Simulation summary

crystal, symmetry, theory, result
C14 CaAl2, P63/mmc, r2SCAN, position of the reflectivity dip 600 nm; reflectance at the dip minimum 56 %
orthorhombic AgAsSe, Pnma, "r2SCAN+rVV10, from the Fermi surface", directionally averaged Drude plasma energy 0.97 eV
orthorhombic MgPtSn2 intermetallic, Cmcm, r2SCAN, V/N 21 Å^3/atom
behoite (beryllium dihydroxide), -, r2SCAN, shear modulus μ 42 GPa; elastic modulus 101 GPa
tetragonal Al4Ga intermetallic, I4/m, MACE-MPA-0 (machine-learned potential), formation energy per atom 0.0 eV per atom
rhombohedral Na4Sc3TcO8 (sodium scandium technetium oxide), R-3m, r2SCAN, energy above the convex hull 56 meV/atom; E_coh 5.54 eV per atom; volumetric mass density 4.10 g/cm³
orthorhombic CsPbCl5 (cesium lead chloride), Immm, r2SCAN+rVV10, CBM effective mass 1.20 mₑ
monoclinic Rb2CoWTe2O12, C2/m, r2SCAN+U, formation energy per atom -1.6 eV per atom
trigonal TlMnIO6, P312, r2SCAN, magnitude of ms(Mn) with SOC 2.48 μ_B
tetragonal Ca4PdAu intermetallic, P4/mmm, r2SCAN, 4d orbital population per Pd atom (occupied states) 9.7; band center ε_4d − EF of occupied Pd states -3.10 eV; 5d orbital population per Au atom (occupied states) 9.9; band center ε_5d − EF of occupied Au states -5.05 eV
monoclinic Sr3Mg2CoO6 (strontium magnesium cobalt oxide), C2, rigid-ion Morse (force field), B0 78 GPa
tetragonal NiPd9Sn2 intermetallic, P4/mmm, r2SCAN, magnetisation μ0M 0.13 T; spin polarization P at the Fermi energy -29 %